Calculated properties

| crystal | space group | functional | result |
|---|---|---|---|
| Fe1 Ga2 Mn1 Ni4 | P4/mmm, No. 123 | DFT (r2SCAN) | magnetic moment per formula unit 8.6 μB |
| IrBrCl2 | C2/m | r²SCAN+rVV10 | total moment μ$_{tot}$ 0.00 μB per formula unit |